Calculated properties

Mn2FeAl (space group Fm-3m) | vdW-DF-cx (remark: not the ground state) | total magnetic moment per formula unit: 7.00 μB
tetragonal V₆CoGa (space group No. 115) | r²SCAN | magnetic moment: 0.09 μB per formula unit
KReF5 (space group C2/c) | r²SCAN | net magnetisation per formula unit: 0.00 μ_B
tetragonal NdCuSi (space group No. 129) | GGA-PBEsol (remark: another spin order may be lower) | net magnetisation per formula unit: 3.50 μ_B
monoclinic ThVO₄ (space group No. 14) | HSE (remark: the magnetic order is undecided) | net moment: 1.00 μB/formula unit
hexagonal Sc₅NiSn₃ (space group No. 193) | r²SCAN | net moment per formula unit: 0.00 μB
monoclinic Rb₂Be₂O₃ (space group No. 14) | r²SCAN | total spin moment per formula unit: 0.00 μB
monoclinic CsCr₂F₆ (space group No. 12) | r²SCAN+U (remark: the magnetic order is undecided) | total spin moment per formula unit: 4.00 μB
tetragonal K₂PtSiTe₄ (space group No. 140) | r²SCAN+rVV10 | magnetic moment: 0.00 μB per formula unit
Hf2Pd2In (space group P4/mbm) | GGA-PBEsol | magnetic moment: 0.00 μB/formula unit
tetragonal Co₃Al (space group No. 139) | SOGGA (remark: another spin order may be lower) | net magnetisation per formula unit: 3.96 μ_B
cubic BiNi₂O₄ (space group No. 227) | r²SCAN (remark: the magnetic order is undecided) | total magnetic moment: 3.1 μB per formula unit
tetragonal Ce₂IrIn₈ (space group No. 123) | r²SCAN | total magnetic moment per formula unit: 0.00 μB
tetragonal LuPd₂Si₂ (space group No. 139) | r²SCAN | total magnetic moment per formula unit: 0.00 μB
orthorhombic Sn₃O₂Br₂ (space group No. 63) | r²SCAN+rVV10 | magnetic moment: 0.00 μB/formula unit
RbHf2TaO7 (space group Pnma) | r²SCANh | total magnetization: 0.00 μB per formula unit
hexagonal Zr₃C₂Po (space group No. 194) | r²SCAN | magnetic moment per formula unit: 0.00 μB
rhombohedral ferric telluride (space group No. 148) | HSE (remark: another spin order may be lower) | total magnetization: 3.52 μB per formula unit
monoclinic CoGaGeO₅ (space group No. 10) | r²SCAN+U | magnetic moment per formula unit: 0.00 μB
Cr2B (space group Fddd) | r²SCAN | magnetic moment: 0.00 μB/formula unit
cubic Li₂AuSb (space group No. 216) | r²SCAN | total spin moment: 0.00 μB per formula unit
monoclinic Rb₂KInF₆ (space group No. 15) | r²SCAN | net magnetisation per formula unit: 0.00 μ_B
cubic Laves phase HfCo₂ | revPBE | magnetic moment: 1.42 μB/formula unit
trigonal MnCu₆Fe₂F₁₈ (space group No. 150) | r²SCAN (remark: another spin order may be lower) | total magnetization: 10.94 μB per formula unit